r2SCAN meta-GGA predicts that PmNdLi2Se4 [P2/m] (remark: 4f levels left out) has an E_above_hull of 0.0 meV atom⁻¹ and a calculated density of 5.19 g/cc. r2SCAN meta-GGA gives BiNiGd [F-43m] (at a temperature of 300 K) a frequency at which the normalised accumulated lattice thermal conductivity for 100 nm crystallites reaches 50% of 74 1/cm and a frequency at which the normalised accumulated lattice thermal conductivity for 100 nm crystallites reaches 90% of 119 1/cm. HSE06 hybrid DFT predicts that the (10-10) InSrAsO surface [P63mc] (terminated by half a layer of In2O2, with SrAs beneath, from the bulk band edges) has a surface ionization potential (IP) of 4.2 eV. optB88-vdW predicts that Zr at the Sc position (Zr_Sc) in NbScAs [P4/nmm] (1 out of 8) (remark: doubtful: it includes the strain energy of another functional's geometry) has a ΔE_sub of 0.1 eV. r2SCAN+rVV10 predicts that P63/mmc Sr(0001) on R-3m KLaO2(0001) has a shortest nearest-neighbor distance across the interface of 4.63 Å and an interface dipole potential of 1.02 eV. r2SCAN meta-GGA gives Rh2CoSc6 [Fmmm] a bulk modulus B0 of 73 GPa. r2SCAN meta-GGA predicts that In2Ni4LaCa [Pmm2] has a modulus of rigidity (G) of 34.6 GPa, a modulus of elasticity of 90.3 GPa, a negative ratio of transverse to axial strain of 0.30, a calculated density of 7.16 g/cc, a hydrostatic bulk modulus of 76.0 GPa and an elastic anisotropy index Aᵁ of 2.3. r2SCAN+U predicts that NiNa2Si4O10 [P-1] has an onset of opposite-spin states below the top of the valence band of 0.28 eV and an opposite-spin conduction band edge above the CBM of 0.62 eV. r2SCAN meta-GGA gives the (10-10) MoBeN2 surface [P63mc] a γ_surf of 2.4 J m⁻². HSE06 hybrid DFT gives AgGdMg2 [I4/mmm] (under an applied pressure of 4.5 GPa) a DOS near EF (about ±0.4 eV) of 0.364 states/eV per atom and a maximum local spin moment of 7.372 Bohr magnetons. CCSD(T) embedded in RPA+ predicts that La_i migration in Si (triply positive) (remark: At the highest saddle the closed shell isn't the lowest electronic state; If the spin changes on the way, to 2 unpaired electrons, the barrier in r2SCAN could be as low as 0.94 eV; If the spin changes on the way, to 2 unpaired electrons, the barrier in HSE06 could be as low as 1.17 eV; The program warned of gap_may_close) has a migration barrier in all three dimensions of 1.14 eV. DFT-LDA gives IrRbTe2 [P63/mmc] a calculated E_gap of 0.6 eV. DD-PBE0 gives K2NiF4-type MgRb2F4 [I4/mmm] (remark: doubtful: the differences between the cells may be largely numerical noise or rounding) a calculated E_gap of 12.0 eV. r2SCAN meta-GGA gives LaPdAl [P-62m] (remark: metallic, and in good metals electrons carry most of the heat) a ratio of bulk to shear moduli (K/G) of 2.49, a P-wave velocity VP of 4.28 km s⁻¹, a transverse elastic wave velocity vt of 2.19 km s⁻¹, an average speed of sound of 2.45 km s⁻¹, a characteristic Debye temperature Θ of 260 K and a minimum phonon thermal conductivity of 0.61 W/m·K. r2SCAN meta-GGA predicts that Pa2Fe2Ge2C [C2/m] has a DOS at the Fermi level (SOC included) of 0.44 per eV per atom. r2SCAN+rVV10 predicts that BaTe [Pm-3m] has a modulus of rigidity (G) of 18.7 GPa, a modulus of elasticity of 48.0 GPa, a negative ratio of transverse to axial strain of 0.28, a calculated density of 5.89 g/cc, a hydrostatic bulk modulus of 36.5 GPa and an elastic anisotropy index Aᵁ of 2.2. In the lab, it shows a bulk modulus of 27.5 GPa (8-coordinate, high-pressure phase). In the lab, BaTe (phase not stated) shows a density of 5.13 g/cm³ (cubic). r2SCAN+rVV10 gives NpHCl2 [P63/mmc] an effective valence band density of states (300 K) of 1.9e+21 cm^-3 and a VB1–VB2 splitting in the spin channel of the VBM of 0.00 eV. vdW-DF2 gives Pd2TeSe3 [Pc] ((010)-plane biaxial strain: -0.75%) a DOS near EF (about ±0.4 eV) of 0.579 states/eV per atom. r2SCAN+SOC gives electron transport in C3H4KN7O [P21] (remark: The electrons are so heavy that they may hop rather than move in bands, which the calculation assumes) a highest power factor normalised by the relaxation time at 600 K of 6.4 ×10¹⁰ W/(m K² s) and a highest power factor normalised by the relaxation time at 900 K of 5.6 ×10¹⁰ W/(m K² s). r2SCAN+rVV10 predicts that HfPo2 [P-3m1] has an area-normalized exfoliation energy of 20.9 meV Å⁻². r2SCAN meta-GGA predicts that Mg9Ag11In4 [Cmmm] has an unscreened plasma frequency of 4.96 eV, a root-mean-square Fermi velocity of 8.26 ×10⁵ m/s, a resistivity–mean free path product (ρλ) of 17.7 ×10⁻¹⁶ Ω m², a smallest principal plasma frequency of 4.56 eV, a largest principal value of ωp of 5.41 eV and a best-axis ρλ of 14.9 ×10⁻¹⁶ Ω m². r2SCAN meta-GGA gives Ni8BP2 [C2/m] a modulus of rigidity (G) of 51.9 GPa, a modulus of elasticity of 145 GPa, a negative ratio of transverse to axial strain of 0.39, a calculated density of 8.11 g/cc, a hydrostatic bulk modulus of 220 GPa and an elastic anisotropy index Aᵁ of 1.3. r2SCAN meta-GGA predicts that amorphous SiO2/HfO2 with a mixed-oxide dipole layer (50% B, 50% W) (remark: a learned potential made the glass) has a Vth shift of -0.256 V, a thickness gain of 3.34 Å and an energy relative to the crystalline oxide, normalised per cation of 0.129 eV. r2SCAN meta-GGA predicts that the (2-1-12) RuBiCaO6 surface [P-31c] (O-terminated, with half a layer of CaO2 and O beneath, from the bulk band edges) has a CBM depth below vacuum of 5.3 eV. r2SCAN with HSE06 band edges predicts that Cr at the Nb position (Cr_Nb) in Nb3Bi7O18 [P1] (1a site at (0.83, 0.64, 0.79)) has a donor level (+1/0) above Ev of 1.05 eV and a donor level (+1/0) below Ec of 2.21 eV. SCAN gives NiCo2Nb3Si3 [P3m1] (+2% [0001] uniaxial strain) a DOS near EF (about ±0.2 eV) of 0.321 states/eV per atom, an energy difference ΔE with respect to the unstrained lattice of 3.558 meV atom⁻¹ and a tension-positive uniaxial stress of 3.725 GPa. BEEF-vdW predicts that WTi2B2 [P4/mbm] has a formation enthalpy of -0.6 eV per atom. r2SCAN+U predicts that Mo3TlO8 [C2/m] has a formation enthalpy of -1.9 eV per atom. r2SCAN meta-GGA gives Sn7Fe2Ca6 [C2/m] a Ca 3d PDOS at EF (states/eV/Ca atom) of 0.19, a Fe 3d PDOS at EF (states/eV/Fe atom) of 0.82, a Sn 5s PDOS at EF (states/eV/Sn atom) of 0.019 and a Sn 5p PDOS at EF (states/eV/Sn atom) of 0.21. LAK gives half-Heusler NiMnSb a net magnetic moment μ of 1.4 μ_B/atom. Measurements on it find a saturation moment per atom of 1.34 μB (C1b). r2SCAN meta-GGA gives chalcopyrite MgSiN2 [I-42d] (at 300 K) a frequency at which the normalised accumulated lattice thermal conductivity for 100 nm crystallites reaches 50% of 189 1/cm and a frequency at which the normalised accumulated lattice thermal conductivity for 100 nm crystallites reaches 90% of 384 1/cm. r2SCAN meta-GGA gives NiCrSrP2 [I-4m2] a modulus of rigidity (G) of 46.5 GPa, a modulus of elasticity of 117 GPa, a negative ratio of transverse to axial strain of 0.25, a calculated density of 4.87 g/cc, a hydrostatic bulk modulus of 77.1 GPa and an elastic anisotropy index Aᵁ of 0.60.